DFT results

Crystal	Symmetry	Functional	Result
RhIr4Al5	P4/mmm, tetragonal	DFT-r2SCAN	imaginary part of the dielectric constant due to interband transitions at 3 eV 12; imaginary part of the dielectric constant due to interband transitions at 5 eV 7.6
Ca2AgOsO6	R3, rhombohedral	DFT-HSE06	highest Os on-site moment magnitude within atom-centered spheres 0.44 Bohr magnetons